r2SCAN+rVV10 predicts that MoWSe₄ [Ama2, no. 40] has a cell volume of 2588 Å³, a number of formula units Z of 20 and a volume per atom of 21.57 Å³.
r²SCAN predicts that Sr5La3Ru4Ta4O24 [P1] has a cell volume of 509.2 Å³ and a number of atoms in the cell of 40.
r²SCAN predicts that SnGa₂MgN₄ [I-42m, no. 121] has a unit cell volume of 201.7 Å³ and a number of atoms in the cell of 16.
PET-MAD-S 1.6 (machine-learned potential) gives V2W3N5 [P-6m2] a cell volume of 95.55 Å³ and a number of atoms in the cell of 10.
r2SCAN+rVV10 gives ErLiTe₂ [P3m1, no. 156] a cell volume of 122.0 Å³ and a number of atoms in the cell of 4.
r²SCAN gives GaRhIrSc₃ [I4/mmm, no. 139] a volume of the conventional unit cell (24 atoms) of 416.5 Å³ and a volume per atom of 17.35 Å³.
PBEsol gives CoNb [Pmma, no. 51] a unit cell volume of 54.46 Å³, a number of formula units Z of 2 and a volume per atom of 13.62 Å³.
r²SCAN predicts that La₂SeS₃ [Imm2, no. 44] has a unit cell volume of 326.3 Å³, a number of formula units Z of 2 and a volume per atom of 27.19 Å³.
LDA predicts that ilmenite CdTiO3 [R-3] has a conventional cell volume (hexagonal axes, Z = 6) of 343.6 Å³.
PBEsol gives YScGa2N4 [R-3m] a unit cell volume (hexagonal axes) of 265.1 Å³ and a number of formula units Z of 3.
N12 gives MgCN₂ [P6₃/mmc, no. 194] a unit cell volume (8 atoms) of 84.49 Å³.
HSE06 predicts that SnGe2C4Si [I-4] has a volume of the unit cell (16 atoms) of 197.1 Å³.